Computed values

At the HSE06+D3 level, Nd2 S2 Te1 [P-3m1] (remark: 4f moments left out) shows a net moment of 0.00 μB/atom.